Simulation summary

Rb3U2O5F2 (space group Cmcm) | DFT-HSE06 | calculated least direct gap 2.67 eV
LaMg2H7 (space group P41212) | DFT-HSE06 | calculated least direct gap 3.75 eV
HfGe4S6 (space group R3c) | DFT-HSE06 | calculated least direct gap 2.02 eV
Ba3Mo2O9 (space group R-3c) | DFT-HSE06 | calculated least direct gap 4.27 eV | calculated band gap with spin-orbit coupling 4.21 eV
Eu(OH)2Cl (space group P21/m) | DFT-HSE06 | calculated least direct gap 2.88 eV
thiospinel CoRh2S4 (space group Fd-3m) | DFT-HSE06 | calculated least direct gap 1.56 eV | calculated band gap with spin-orbit coupling 1.41 eV
Ba12FeSi3S20 (space group Pm) | DFT-HSE06 | calculated least direct gap 1.00 eV
Pm3AgO6 (space group P-1) | DFT-HSE06 (remark: 4f levels left out) | calculated least direct gap 2.62 eV
AgPaSe3 (space group C2/m) | r²SCAN+rVV10 | calculated least direct gap 1.13 eV | calculated band gap with spin-orbit coupling 0.96 eV
Ca2PaNpO8 (space group P2/m) | DFT-HSE06 | calculated least direct gap 2.36 eV | calculated band gap with spin-orbit coupling 2.14 eV | calculated least direct gap with spin-orbit coupling 2.15 eV
C8H21Cl2NOPdS2 (space group P-1) | DFT-HSE06 | calculated least direct gap 3.98 eV | calculated band gap with spin-orbit coupling 3.97 eV
Ba2Mg2Bi2Sb (space group C2/m) | r²SCAN+rVV10 | calculated least direct gap 0.28 eV | calculated band gap with spin-orbit coupling 0.00 eV